First-principles data

Ni5SbTe2 [I4/mmm] by r2SCAN+rVV10 => volume of the conventional unit cell (16 atoms) 270.2 Å³, volume per atom 16.89 Å³
BaHfO8V2 [P-3m1] by HSE06 => volume of the conventional unit cell (Z = 1) 199.6 Å³
Co5MoSi4 [P4/mmm] by r2SCAN (remark: doubtful) => volume of the conventional unit cell 109.2 Å³, number of formula units Z 1
Cd3Mg2S5 [I-4m2] by PBEsol => volume of the conventional unit cell 476.1 Å³, number of atoms in the cell 20, volume per atom 23.81 Å³
zinc metagermanate [P-1] by HISS => volume of the conventional unit cell 137.7 Å³, number of formula units Z 2
NaBa2Fe2N3 [C2/c] by MACE-MPA-0 (machine-learned potential) => volume of the conventional unit cell 584.3 Å³, number of atoms in the cell 32
BaPdPtIn2 [I4mm] by LDA => volume of the conventional unit cell 229.4 Å³, number of atoms in the cell 10, volume per atom 22.94 Å³
zirconium oxide sulfide [P213] by r2SCAN+rVV10 => volume of the conventional unit cell 185.8 Å³, number of formula units Z 4
Mn5Si2 [C2/m] by r2SCAN (remark: doubtful) => volume of the conventional unit cell (Z = 2) 159.6 Å³, volume per atom 11.40 Å³
C3Ge2Si5 [Imm2] by GFN1-xTB (tight binding) (remark: doubtful: it relaxed to a cell whose proportions differ from the given one's by over 8%) => volume of the conventional unit cell (20 atoms) 300.4 Å³, volume per atom 15.02 Å³
B2O6SrV [P-1] by r2SCAN+U => volume of the conventional unit cell (10 atoms) 111.0 Å³, volume per atom 11.10 Å³
LaFe2AlO6 [Imm2] by r2SCAN => volume of the conventional unit cell 219.9 Å³, number of atoms in the cell 20
SnGePb3 [R3m] by LDA => volume of the conventional unit cell (hexagonal axes) 995.9 Å³, number of formula units Z 6
F2OSb2Sr2Zr2 [I4/mmm] by SevenNet-0 (machine-learned potential) => volume of the conventional unit cell (Z = 2) 382.5 Å³, volume per atom 21.25 Å³
Ge4MoTi2V4W [Cm] by MACE-MPA-0 (machine-learned potential) => volume of the conventional unit cell (24 atoms) 353.9 Å³, volume per atom 14.74 Å³
RhPt [Pmmn] by PET-OMAD-S (machine-learned potential) => volume of the conventional unit cell (4 atoms) 56.84 Å³